Computed values

Compound	Symmetry	System	Functional	Remark	Result
MgCr2O4	Fd-3m	-	DFT-r2SCAN	in its own antiferromagnetic order	net spin moment 0.00 μB/atom
Pm2O3	Ia-3	-	DFT-r2SCAN	-	mean on-site interatomic force constant (IFC) for Pm 229 N/m; mean on-site interatomic force constant (IFC) for O 146 N/m
MnPt<sub>2</sub>Ti	P4/mmm	-	DFT-r2SCAN	-	bulk elastic modulus 194 GPa
Co<sub>3</sub>Cu<sub>2</sub>Nb<sub>4</sub>Ni<sub>3</sub>	Pm	(001) biaxial strain, ε<sub>∥</sub> = +1.6%, ε<sub>⊥</sub> = 0	DFT-r2SCAN	-	density of states N(E) averaged over approximately E<sub>F</sub> ± 0.4 eV 1.230 states/eV per atom; E(ε) − E(0) 10.40 meV/atom; mean in-plane stress (negative in compression) 7.743 GPa
HfSn2PtSe8	P2/m	-	r²SCAN+D3(BJ)	-	formation enthalpy -0.68 eV atom⁻¹
Cu<sub>2</sub>LiS<sub>4</sub>Sb	I-42m	-	r²SCAN+rVV10	-	bulk elastic modulus 60 GPa
B<sub>2</sub>Li<sub>4</sub>O<sub>5</sub>	C2/c	-	DFT-r2SCAN	-	average volume per atom 8.8 A^3/atom
CuO<sub>24</sub>P<sub>6</sub>Ti<sub>3</sub>V<sub>2</sub>	P1	-	r²SCAN+U	-	C<sub>24</sub> -18.3 GPa; C<sub>25</sub> 3.3 GPa; C<sub>26</sub> -12.0 GPa; C<sub>34</sub> 2.9 GPa; C<sub>35</sub> -12.2 GPa; C<sub>36</sub> -2.3 GPa
Ir<sub>2</sub>La<sub>2</sub>Mg	P4/mbm	-	DFT-r2SCAN	-	per-atom electron population of the occupied La(5d) states 2.3; La 5d-band center vs. E<sub>F</sub> (occupied states) -2.58 eV; per-atom electron population of the occupied La(4f) states 0.2; La 4f-band center vs. E<sub>F</sub> (occupied states) -1.68 eV; per-atom electron population of the occupied Ir(5d) states 8.2; Ir 5d-band center vs. E<sub>F</sub> (occupied states) -2.06 eV
AlSr<sub>6</sub>Zn	Fmmm	-	DFT-PBEsol	-	average volume per atom 40.0 A^3/atom
Br<sub>8</sub>K<sub>6</sub>Pu	R-3	-	r²SCAN+rVV10 shifted to the HSE06 gap	-	refractive index at 589 nm (E ⊥ c) 1.87; refractive index n<sub>c</sub> at 589 nm 1.90
SrMgF4	Cmc21	Li on Mg's site	DD-RSH-CAM	further charges may be stable	trap level E<sub>t</sub> − E<sub>v</sub> (-/0) 4.07 eV; trap depth E<sub>c</sub> − E<sub>t</sub> (-/0) 9.31 eV
Fe<sub>3</sub>Ni<sub>4</sub>	I4/mmm	-	DFT-r2SCAN	-	formation enthalpy -0.03 eV atom⁻¹
MgSc<sub>2</sub>Ti	P4/mmm	-	DFT-r2SCAN	-	small-sphere absorption in water over the 400–700 nm range 20 μm²/μm³; small-sphere absorption in water over the 700–1350 nm range 5.3 μm²/μm³
AlIn<sub>2</sub>O<sub>6</sub>Sc	R3	600 K	DFT-r2SCAN	-	phonon thermal conductivity along the a axis 4.9 W/(m·K); lattice thermal conductivity along [010] 4.9 W/(m·K); lattice thermal conductivity along the c axis 5.1 W/(m·K)
Nb<sub>5</sub>Ru<sub>6</sub>Sc	P2/m	-	DFT-r2SCAN	-	Drude plasma energy ħΩ_p 4.46 eV; Fermi-surface rms average of v<sub>F</sub> 3.91 ×10⁵ m/s; λ × ρ<sub>0</sub> 10.6 ×10⁻¹⁶ Ω m²; minimum plasma frequency 3.82 eV; highest plasma frequency ω<sub>p</sub> in any direction 4.96 eV; figure of merit ρλ along the optimal transport axis 8.22 ×10⁻¹⁶ Ω m²